First-principles data

According to r2SCAN, AgAu4Sn (C2/m) has an E above hull of 53 meV per atom, an energy of cohesion of 3.33 eV/atom, a DOS at EF of 0.25 per eV per atom, an unrenormalised electronic heat capacity coefficient of 3.48 mJ/(mol K²), a ρ of 15.28 g/cm³ and a DFT+SOC formation energy of -0.023 eV/atom.
At the r2SCAN level, monoclinic Ti₂VZn₂ (No. 12) shows an E above hull of 70 meV per atom, an energy of cohesion of 3.54 eV/atom, a DOS at EF of 0.69 per eV per atom, an unrenormalised electronic heat capacity coefficient of 8.15 mJ/(mol K²) and a ρ of 6.08 g/cm³.